With r2SCAN+rVV10, we obtain for C<sub>6</sub>H<sub>12</sub>N<sub>2</sub>O<sub>4</sub>Pd (space group P-1, triclinic) an electron effective mass of 12.00 m₀. Calculations on P2Se3 (space group P-3m1) with r2SCAN+D4 (remark: doubtful: the gap is so narrow that the bands may be inverted) yield an electron effective mass of 0.10 m₀. With r²SCAN, we obtain for Rb<sub>3</sub>VTe<sub>4</sub> (rubidium vanadium telluride) (space group I-43m, cubic) an electron effective mass of 1.02 m₀. Calculations on Rb<sub>2</sub>SrF<sub>2</sub>I<sub>2</sub> (space group I4/mmm, tetragonal) (constrained to the Rb<sub>2</sub>CaF<sub>2</sub>I<sub>2</sub> lattice) with r²SCAN yield an electron effective mass of 0.36 m₀.